## Na6Si2O7 [R-3]
a search for other structures (PBEsol, from learned potentials' guesses) results
energy of the lowest competing structure found in a search relative to this crystal: -29 meV atom⁻¹

## Y4Ir [P4/nbm]
the learned potential PET-MAD results
energy of the lowest competing structure found in a search relative to this crystal: -97 meV atom⁻¹